First-principles data

compound & space group & system & experimental value & functional & remark & result \\
\hline
Mn$_{2}$Au$_{6}$Zn & P4$_{2}$/mnm & - & - & DFT-r2SCAN & - & V/N 16.6 Å3/atom \\
theta-alumina & - & - & density 3.69 g/cm³ (θ); Al2O3 (phase not stated): cohesive energy 3076 kJ/mol (298 K, enthalpy of atomisation at 298.15 K) & DFT-r2SCAN & - & ρ 3.62 g/cm³; E$_{coh}$ per atom 6.43 eV atom⁻¹ \\
Fe$_{2}$MnGa & P4/mmm & - & - & DFT-r2SCAN & - & calculated VBM–CBM gap 0.00 eV \\
La$_{3}$CuO$_{6}$ & Cmc2$_{1}$ & neutral V$_{O}$ (site 4 of 4), supercell size: 40 atoms, reference: pure elements & - & MACE-MPA-0 (machine-learned potential) & - & energy of formation 1.77 eV \\
Ta4VGe3 & I4/mcm & - & - & DFT-r2SCAN & - & V/N 15.8 Å3/atom \\
Ti$_{2}$Pd$_{3}$Ag & P4/mmm & - & - & DFT-r2SCAN & - & titanium electric field gradient (V$_{zz}$) 1.10 ×10²¹ V/m²; asymmetry parameter of the electric field gradient at Ti 0.00; modulus of the titanium nuclear quadrupole coupling e²Qq/h 6.56 MHz; highest Ti NQR frequency 1.41 MHz; silver electric field gradient (V$_{zz}$) 0.80 ×10²¹ V/m²; asymmetry parameter of the electric field gradient at Ag 0.00 \\
a-Zn-Ga-Sn-In-O (cation ratio Zn:Ga:Sn:In = 48:22:18:12) & - & - & - & r2SCAN with HSE06's shift & a learned potential made the glass & RI at 633 nm 2.013 \\
MnCoZnGa & I$\bar{4}$2m & - & - & DFT-r2SCAN & - & average Bader volume of Mn 11.7 Å³; average Bader volume of Co 13.1 Å³; average Bader volume of Zn 12.5 Å³; average Bader volume of Ga 14.1 Å³ \\
La$_{2}$Mg$_{16}$Ru & R3m & 99Ru Mössbauer resonance & - & DFT-r2SCAN & - & δ(Ru) relative to metallic Ru -0.59 mm/s; nuclear quadrupole coupling constant of ruthenium 1.27 mm/s; ruthenium electric field gradient (V$_{zz}$) 16.4 ×10²¹ V/m²; asymmetry parameter of the electric field gradient at Ru 0.00 \\
beta-gallium(II) sulfide & P6$_{3}$/mmc & uniaxial strain ε = -1.5% along [0001] & unstrained GaS (P63/mmc): band gap 2.5 eV & HSE06+D3(BJ) & - & calculated VBM–CBM gap 2.30 eV \\
amorphous Sr/Al-doped SiO$_{2}$ (8 cation % Sr and 6 cation % Al) & - & - & - & r2SCAN+rVV10 & a learned potential made the glass; the cells have voids & κ$_{min}$ (Cahill-Pohl, 300 K) 1.0 W/(m K); Cahill-Pohl minimum thermal conductivity at high temperature 1.1 W/(m K); longitudinal wave velocity 5.53 km/s; shear sound velocity 3.29 km/s \\
BaSr$_{2}$MgSi$_{2}$O$_{8}$ & P$\bar{3}$m1 & V$_{Mg}$, Δμ at the growth limit of lowest defect ΔH$_{f}$ & - & r2SCAN with HSE06 band edges & - & ΔH$_{f}$ (E$_{F}$ = E$_{VBM}$ + E$_{g}$/2) -0.33 eV \\
ZnBeS2 & Cm & at 600 K & - & DFT-r2SCAN & - & cubic anharmonicity of the forces at classical thermal amplitudes as a percentage of the harmonic term 25; 100 × τ$_{4ph}$⁻¹/τ$_{total}$⁻¹ for heat-carrying modes 12; percentage contribution of tunneling to thermal conductivity 2 \\
Ca$_{2}$Ge (dicalcium germanide) & Pnma & Ge$_{i}$ & - & r2SCAN with HSE06 band edges & - & zero-phonon line for electron capture in charge state 0 0.38 eV; Franck–Condon relaxation energy on electron trapping by the 0 charge state 0.15 eV; photoluminescence peak energy for radiative recombination of a conduction-band electron with the defect in charge state 0 0.23 eV; free-to-bound emission linewidth at room temperature (electron capture in charge state 0) 0.21 eV \\
K2NaGdCl6 & Fm-3m & - & - & r2SCAN+rVV10 & - & formation energy per atom -2.40 eV atom⁻¹ \\
SnSb$_{4}$Se$_{7}$ & P2$_{1}$/m & - & - & r2SCAN+rVV10 & - & tin electric field gradient (V$_{zz}$) -8.60 ×10²¹ V/m²; asymmetry parameter of the electric field gradient at Sn 0.10 \\
Sr$_{2}$MnPt$_{7}$P$_{3}$ & I$\bar{4}$m2 & - & - & DFT-r2SCAN & - & calculated E$_{gap}$ with SO coupling 0.00 eV \\
In$_{2}$CrWO$_{8}$ & Cmmm & - & - & r2SCAN+U & - & calculated VBM–CBM gap 0.82 eV \\
ZnIn$_{6}$Sb$_{2}$ & P$\bar{6}$2m & - & - & r2SCAN+rVV10 & - & Fermi-level DOS including spin-orbit effects 0.46 per eV per atom \\
CaSe$_{2}$O$_{6}$ & P2$_{1}$/c & - & - & DFT-r2SCAN & - & 4p-projected electron count per Se site in the occupied bands 1.8; centre of gravity of the occupied Se 4p states with respect to the top of the valence band -4.85 eV; 2p-projected electron count per O site in the occupied bands 4.9; centre of gravity of the occupied O 2p states with respect to the top of the valence band -2.26 eV \\
Tm2Cu2In & P4/mbm & - & - & DFT-r2SCAN & - & ε″ (interband, 3 eV) 11; ε″ (interband, 5 eV) 5.9 \\
Hf2FeB2 & Cmmm & - & - & DFT-r2SCAN & - & hafnium electric field gradient (V$_{zz}$) -5.68 ×10²¹ V/m²; asymmetry parameter of the electric field gradient at Hf 0.01; modulus of the hafnium nuclear quadrupole coupling e²Qq/h 463 MHz; highest Hf NQR frequency 99.2 MHz; iron electric field gradient (V$_{zz}$) 1.37 ×10²¹ V/m²; asymmetry parameter of the electric field gradient at Fe 0.01 \\
Li2Tl2NpSe4 & C2/m & - & - & r2SCAN+rVV10 & - & magnetic moment 0.00 μ_B/atom \\
Mn2PtGe & P4/mmm & -2.4% uniaxial strain along [100] & - & DFT-HSE06 & without LO-TO splitting & maximum zone-center phonon frequency (no LO-TO splitting) 243 cm^-1 \\
La$_{2}$MgGa$_{3}$Al$_{4}$ & P$\bar{4}$m2 & - & - & DFT-r2SCAN & - & formation energy per atom -0.46 eV atom⁻¹ \\
NaHoS$_{2}$ & R$\bar{3}$m & - & - & DFT-r2SCAN & 4f levels left out & E above hull 0.0 meV per atom; ρ 4.69 g/cm³ \\
monolayer PtTe2 on Ti(10-11) & - & - & - & r2SCAN+rVV10 & the sheet didn't stay whole & work of separation without relaxation 2.723 J/m²; out-of-plane spacing between the 2D layer and the electrode 2.028 Å; work function Φ of the contact 4.080 eV; vacuum level change (sheet-covered minus bare surface) 0.565 eV \\
Sr$_{2}$ScGaO$_{5}$ & Ima2 & Mg$_{Ga}$ & - & r2SCAN with HSE06 band edges & further charges may be stable & zero-phonon line for electron capture in charge state 0 3.79 eV; Franck–Condon relaxation energy on electron trapping by the 0 charge state 1.12 eV; mean phonon energy ħω for electron capture at q = 0 51 meV; Huang–Rhys factor S (lower bound, electron capture, q = 0) 21.8; classical barrier for electron capture by multiphonon emission at a center of charge 0 1.60 eV; photoluminescence peak energy for radiative recombination of a conduction-band electron with the defect in charge state 0 2.68 eV \\
Mg30NiFeO32 & P4/mmm & - & - & r2SCAN+U & - & rms displacement of Mg along c at 298 K 0.063 Å; r.m.s. amplitude of thermal vibration of Mg transverse to the c-axis at T = 298 K 0.063 Å; rms displacement of Ni along c at 298 K 0.058 Å; r.m.s. amplitude of thermal vibration of Ni transverse to the c-axis at T = 298 K 0.058 Å; rms displacement of Fe along c at 298 K 0.063 Å; r.m.s. amplitude of thermal vibration of Fe transverse to the c-axis at T = 298 K 0.059 Å \\
C$_{12}$H$_{15}$ClFN & P2$_{1}$ & - & - & r2SCAN+rVV10 & - & E above hull 219 meV per atom; E$_{coh}$ per atom 4.63 eV atom⁻¹; ρ 1.30 g/cm³ \\
C$_{12}$H$_{34}$B$_{12}$N$_{4}$ & P$\bar{1}$ & - & - & r2SCAN+rVV10 & - & formation energy per atom -0.15 eV atom⁻¹ \\
ZrN (zirconium nitride) & P$\bar{6}$2m & under biaxial strain of +1.2% in the (0001) plane & - & DFT (LDA) & - & electronic DOS in a window of about ±0.2 eV centered on the Fermi energy 0.690 states/eV per atom \\